First-principles data

At the r²SCAN with HSE06 band edges level, Al on Hf's site in rutile HfO2 [P42/mnm] shows a PL band width W(300 K) for electron capture by the 0 state of 0.72 eV.
At the r²SCAN with HSE06 band edges level, substitutional lithium on the strontium site in monoclinic SrSi7N10 [No. 7] (remark: further charges may be stable) shows a PL band width W(300 K) for electron capture by the 0 state of 0.69 eV.